## magnesium cobalt germanide Mg2Co3Ge (R-3m)
DFT-r2SCAN results
magnetic moment: 0.00 μB/formula unit

## calcium titanium oxide Ca2TiO4 (Fd-3m)
DFT-r2SCAN results
magnetic moment: 0.00 μB per formula unit

## rocksalt PbTe (Fm-3m)
r2SCAN+rVV10 results
magnetic moment per formula unit: 0.00 μB

## hafnium molybdenum beryllium arsenide Hf3Mo3BeAs2 (P-62m)
DFT-r2SCAN results
remark: the magnetic order is undecided
net magnetic moment: 0.34 μB per formula unit

## niobium vanadium molybdenum sulfide NbVMo2S8 (P-6m2)
DFT (LDA) results
total magnetic moment: 0.29 μB/formula unit

## barium rhodium antimonide BaRh2Sb2 (I4/mmm)
DFT-r2SCAN results
net magnetisation per formula unit: 0.00 μB

## zirconium cobalt germanide ZrCoGe (Pnma)
DFT-r2SCAN results
net moment per formula unit: 0.00 μB

## rhombohedral Sb2Se3 (R-3m)
optB86b-vdW results
total spin moment per formula unit: 0.00 μB

## Li2Cd5SiTe8 (I-4m2)
r2SCAN+rVV10 results
total spin moment: 0.00 μB/formula unit

## Cr2SSe2 (R-3m)
rev-vdW-DF2 results
remark: another spin order may be lower
net magnetic moment: 5.98 μB/formula unit

## rubidium thulium tungsten oxide RbTmW2O8 (C2/c)
DFT-HSE06 results
remark: 4f moments left out
magnetic moment: 0.00 μB/formula unit

## potassium europium molybdenum oxide K5EuMo4O16 (P2/m)
DFT-r2SCAN results
total spin moment: 6.00 μB per formula unit